- Sc<sub>4</sub>TiAl<sub>3</sub> in P4/mmm, #123: DFT (r2SCAN) μ_Sc 0.22 Bohr magnetons, μ_Ti 1.76 Bohr magnetons
- Ni(ClO4)2 in R-3: r²SCAN+rVV10 μ_Ni 1.69 Bohr magnetons
- C15 HfFe<sub>2</sub>: DFT (r2SCAN) μ_Hf -0.57 Bohr magnetons, μ_Fe 2.46 Bohr magnetons
- Mn<sub>2</sub>VO<sub>3</sub>(PO<sub>4</sub>) in Cm, #8: r²SCAN+U μ_Mn 4.13 Bohr magnetons, μ_V 0.24 Bohr magnetons
- CsCuCmS<sub>3</sub> in Cmcm, #63: r²SCAN+rVV10 μ_Cu -0.29 Bohr magnetons, magnetic moment per Cm site 6.53 Bohr magnetons
- Cs<sub>2</sub>CrPu<sub>2</sub>S<sub>6</sub> in C2/m, #12: r²SCAN+rVV10 μ_Cr 2.85 Bohr magnetons, μ_Pu 4.40 Bohr magnetons
- MgFeBr4 in C2/m: r²SCAN+U+rVV10 μ_Fe 3.65 Bohr magnetons
- CoRh<sub>2</sub>Al<sub>3</sub> in P4/mmm, #123: DFT (r2SCAN) μ_Co 0.70 Bohr magnetons